Calculations on Ni5Cd2GeB2 (P4/mbm) with r2SCAN meta-GGA yield a ρ of 8.87 g/cc, an energy relative to competing phases of 121 meV per atom, a cohesion energy of 4.28 eV/atom and a DOS at EF of 0.44 per eV per atom. Calculations on Tm2Mo2C3 (C2/m) with r2SCAN meta-GGA yield a ρ of 9.38 g/cc, an energy relative to competing phases of 38 meV per atom and a DOS at EF of 0.33 per eV per atom. With r2SCAN+rVV10, we obtain for a-Al2O3-TiO2 (molar ratio 44.9:55.1) (remark: a learned potential made the glass) a mass density of 3.57 g/cc. Calculations on CaLaGe3 (Cmcm) with r2SCAN meta-GGA yield a ρ of 5.40 g/cc. With r2SCAN+U, we obtain for Ag3Ni(PO4)2 (C2/m) (remark: elastically unstable) a ρ of 5.81 g/cc. Calculations on a-ZrO2-La2O3 (molar ratio 76.5:23.5) with r2SCAN+rVV10 (remark: a learned potential made the glass) yield a mass density of 5.711 g/cc, a Young's modulus of 110.378 GPa, an average cation coordination of 6.527, a bond length (mean) of 2.276 Å and an energy of formation ΔEf of -3.708 eV/atom. Calculations on V2AuGe (P-1) with r2SCAN meta-GGA yield a ρ of 10.29 g/cc, an energy relative to competing phases of 44 meV per atom, a cohesion energy of 4.44 eV/atom and a DOS at EF of 0.43 per eV per atom. With r2SCAN meta-GGA, we obtain for A15 V3Ga a ρ of 6.881 g/cc, a mean NN distance of 2.447 Å, a lattice parameter a of 4.754 Å and a mean distance between the vanadium site and the 14 closest atoms of 2.762 Å. When V3Ga (Pm-3n) is measured, the density is 6.64 g/cm³ (x-ray lattice parameters) and a = 4.82 Å (A15).